Simulation summary

trigonal As2Ge2NaRb [P3m1] was studied in r²SCAN+rVV10, where its mean Bader charge on rubidium atoms equals 0.71 e, its mean Bader charge on sodium atoms equals 0.83 e, its mean Bader charge on germanium atoms equals 0.02 e and its mean Bader charge on arsenic atoms equals -0.79 e.

orthorhombic CuPb2S5U [Cmc2_1] was studied in r2SCAN, where its mean Bader charge on lead atoms equals 1.12 e, its mean Bader charge on copper atoms equals 0.53 e, its mean Bader charge on uranium atoms equals 2.14 e and its mean Bader charge on sulfur atoms equals -0.98 e.

Within r2SCAN, tetragonal AgPd3Sn4Y2 [P-4m2] is found to have a mean Bader charge on yttrium atoms of 1.74 e, a mean Bader charge on palladium atoms of -1.04 e, a mean Bader charge on silver atoms of -0.44 e and a mean Bader charge on tin atoms of 0.02 e.

CrPd9Bi2 [P4/mmm] was studied in r2SCAN, where its mean Bader charge on chromium atoms equals 0.98 e, its mean Bader charge on palladium atoms equals -0.26 e and its mean Bader charge on bismuth atoms equals 0.70 e.

tetragonal Pt12VZn3 [P4/mmm] was studied in r2SCAN, where its mean Bader charge on vanadium atoms equals 1.45 e, its mean Bader charge on platinum atoms equals -0.32 e and its mean Bader charge on zinc atoms equals 0.79 e.

Ca2NiPt3Sb4 [P-4m2] was studied in r2SCAN, where its mean Bader charge on calcium atoms equals 1.47 e, its mean Bader charge on nickel atoms equals -0.20 e, its mean Bader charge on platinum atoms equals -1.19 e and its mean Bader charge on antimony atoms equals 0.21 e.

MgCd4Se5 [I-4] was studied in r²SCAN+rVV10, where its mean Bader charge on magnesium atoms equals 1.65 e, its mean Bader charge on cadmium atoms equals 0.81 e and its mean Bader charge on selenium atoms equals -0.98 e.

Within r2SCAN, monoclinic Ag2Ca5 [C2/c] is found to have a mean Bader charge on calcium atoms of 1.14 e and a mean Bader charge on silver atoms of -2.85 e.

C6H8Be2F6N4 [C2/c] was studied in r²SCAN+rVV10, where its mean Bader charge on beryllium atoms equals 1.78 e, its mean Bader charge on carbon atoms equals 0.35 e, its mean Bader charge on nitrogen atoms equals -0.85 e, its mean Bader charge on hydrogen atoms equals 0.39 e and its mean Bader charge on fluorine atoms equals -0.88 e.

Within r²SCAN+rVV10, triclinic C15H11MnN12 [P-1] is found to have a mean Bader charge on manganese atoms of 1.70 e, a mean Bader charge on carbon atoms of 0.21 e, a mean Bader charge on nitrogen atoms of -0.50 e and a mean Bader charge on hydrogen atoms of 0.10 e.

orthorhombic Co3Ir5 [Cmmm] was studied in r2SCAN, where its mean Bader charge on cobalt atoms equals 0.53 e and its mean Bader charge on iridium atoms equals -0.32 e.

monoclinic CeSe6Sr2Tl3 [C2/m] was studied in r²SCAN+rVV10, where its mean Bader charge on thallium atoms equals 0.58 e, its mean Bader charge on strontium atoms equals 1.49 e, its mean Bader charge on cerium atoms equals 1.82 e and its mean Bader charge on selenium atoms equals -1.09 e.

Within r2SCAN, HfTi3Bi [C2/m] is found to have a mean Bader charge on hafnium atoms of 0.29 e, a mean Bader charge on titanium atoms of 0.37 e and a mean Bader charge on bismuth atoms of -1.39 e.

tetragonal MgPt5ScSi2 [P4/mmm] was studied in r2SCAN, where its mean Bader charge on scandium atoms equals 1.74 e, its mean Bader charge on magnesium atoms equals 1.66 e, its mean Bader charge on platinum atoms equals -1.08 e and its mean Bader charge on silicon atoms equals 0.99 e.

Rb4CaCl6 [R-3c] was studied in r²SCAN+rVV10, where its mean Bader charge on rubidium atoms equals 0.86 e, its mean Bader charge on calcium atoms equals 1.57 e and its mean Bader charge on chlorine atoms equals -0.84 e.

Within r²SCAN+rVV10, triclinic C21H18O7 [P1] is found to have a mean Bader charge on carbon atoms of 0.31 e, a mean Bader charge on hydrogen atoms of 0.10 e and a mean Bader charge on oxygen atoms of -1.18 e.

orthorhombic Mg14NbSb [Amm2] was studied in r2SCAN, where its mean Bader charge on magnesium atoms equals 0.52 e, its mean Bader charge on niobium atoms equals -4.06 e and its mean Bader charge on antimony atoms equals -2.37 e.

Within r2SCAN, tetragonal Nb4Ta3V [P4/mmm] is found to have a mean Bader charge on tantalum atoms of -0.12 e, a mean Bader charge on niobium atoms of 0.05 e and a mean Bader charge on vanadium atoms of 0.17 e.

Within r2SCAN, hexagonal FeNb6Sn2 [P-62m] is found to have a mean Bader charge on niobium atoms of 0.60 e, a mean Bader charge on iron atoms of -1.37 e and a mean Bader charge on tin atoms of -1.12 e.

Within r2SCAN, monoclinic GaPdY4 [C2/c] is found to have a mean Bader charge on yttrium atoms of 1.18 e, a mean Bader charge on palladium atoms of -2.20 e and a mean Bader charge on gallium atoms of -2.52 e.

monoclinic Ca7CuO12Pt2 [C2] was studied in r2SCAN, where its mean Bader charge on calcium atoms equals 1.58 e, its mean Bader charge on copper atoms equals 1.06 e, its mean Bader charge on platinum atoms equals 1.45 e and its mean Bader charge on oxygen atoms equals -1.25 e.

tetragonal Na3S4V [P-42_1c] was studied in r2SCAN, where its mean Bader charge on sodium atoms equals 0.87 e, its mean Bader charge on vanadium atoms equals 1.62 e and its mean Bader charge on sulfur atoms equals -1.06 e.

Within r2SCAN, tetragonal BiCaPd6 [P4/mmm] is found to have a mean Bader charge on calcium atoms of 1.33 e, a mean Bader charge on palladium atoms of -0.34 e and a mean Bader charge on bismuth atoms of 0.74 e.

tetragonal Ga5MnZr [P4/mmm] was studied in r2SCAN, where its mean Bader charge on zirconium atoms equals 1.35 e, its mean Bader charge on manganese atoms equals 0.10 e and its mean Bader charge on gallium atoms equals -0.29 e.